crystal & symmetry & theory & result \\
\hline
Mg3Se4Zn & #221 & SevenNet-0 (machine-learned potential) & unit-cell volume 165.4 Å³; number of formula units Z 1 \\
B2Ba2CdO6 & #12 & DFT-HSE06 & cell volume V (22 atoms) 302.1 Å³ \\
Ge2NaS6Sc & #15 & r2SCAN+rVV10 & unit cell volume (Z = 4) 866.8 Å³; volume per atom 21.67 Å³ \\
Li2Si2O5 (LS2) & #37 & DFT-PBE & unit-cell volume 425.9 Å³; number of formula units Z 4 \\
AgCd & #227 & DFT (LDA) & unit-cell volume (Z = 8) 278.3 Å³ \\
Cd3Hg2Se4Te & #160 & BEEF-vdW & volume of the unit cell (hexagonal axes, 30 atoms) 971.9 Å³; volume per atom 32.40 Å³ \\
AgF6Tl & #2 & DFT-r2SCAN & cell volume V (8 atoms) 108.7 Å³ \\
AlGaN2 & #166 & DFT-PBEsol & conventional cell volume (hexagonal axes, 12 atoms) 106.2 Å³ \\
cubic Laves phase HfZn2 & - & PET-OMat-S (machine-learned potential) & cell volume 396.6 Å³; number of atoms in the cell 24; volume per atom 16.52 Å³ \\
MoNbS4 & #187 & PBE+D3(BJ) & unit cell volume 107.6 Å³; number of formula units Z 1; volume per atom 17.93 Å³ \\
Ba2GaScSe5 & #36 & r2SCAN+rVV10 & conventional cell volume 1005 Å³; number of formula units Z 4; volume per atom 27.93 Å³ \\
B3 aluminium phosphide & - & PET-MAD-S 1.6 (machine-learned potential) & unit cell volume 164.2 Å³; number of formula units Z 4 \\